Calculated properties

Within r²SCAN, KReO₄ in No. 88 is found to have a strongest infrared line of 923 cm-1, a strongest infrared line's intensity of 949 km/mol, a total infrared intensity of 1838 km/mol and a highest polar longitudinal frequency of 972 cm-1. Within r2SCAN+rVV10 and PBEsol+U, BaFe2Se3 in Pm is found to have a strongest infrared line of 202 cm-1, a strongest infrared line's intensity of 198 km/mol and a total infrared intensity of 807 km/mol. Within r²SCAN, ScWN3 in P21/m is found to have a strongest infrared line of 664 cm-1, a strongest infrared line's intensity of 1822 km/mol, a total infrared intensity of 10236 km/mol and a highest polar longitudinal frequency of 1019 cm-1. Within r²SCAN, Pr₄NS₃Cl₃ in No. 186 is found to have a strongest infrared line of 505 cm-1, a strongest infrared line's intensity of 1659 km/mol, a total infrared intensity of 6708 km/mol and a highest polar longitudinal frequency of 541 cm-1. Within r2SCAN+U and HSE06, CoGe(BO₃)₂ in No. 148 is found to have a strongest infrared line of 1248 cm-1, a strongest infrared line's intensity of 5198 km/mol, a total infrared intensity of 8468 km/mol and a highest polar longitudinal frequency of 1421 cm-1. Within r2SCAN+rVV10 and r2SCAN, Cs2TeO3 in P321 is found to have a strongest infrared line of 715 cm-1, a strongest infrared line's intensity of 1075 km/mol, a total infrared intensity of 1810 km/mol and a highest polar longitudinal frequency of 768 cm-1. Si₃As₄ in No. 215 was studied in r²SCAN, where its strongest infrared line equals 329 cm-1, its strongest infrared line's intensity equals 714 km/mol, its total infrared intensity equals 1169 km/mol and its highest polar longitudinal frequency equals 436 cm-1. Within r²SCAN, BeGeAsP in No. 24 is found to have a strongest infrared line of 569 cm-1, a strongest infrared line's intensity of 208 km/mol, a total infrared intensity of 788 km/mol and a highest polar longitudinal frequency of 581 cm-1.